DFT results

r2SCAN gives the Sr-Y-Ir compound SrY3Ir8 (R3m) an interband ε2 (3 eV) of 15 and an interband ε2 (5 eV) of 5.6. r2SCAN gives the Ca-Mg-In compound Ca2Mg3In (R-3m) a bulk modulus of 36 GPa. r2SCAN+rVV10 gives Fm-3m CaSe(100) on P63mc CdBr2(0001) [4H polytype] a work of separation of 0.23 J/m², a shortest distance across of 3.45 Å and an interface dipole of 0.11 eV. HSE06+D3 predicts that osmium tetroxide (I-42m) (at p = 4 GPa) has a lowest optical phonon at the zone centre (negative if imaginary) of 138.7 cm⁻¹.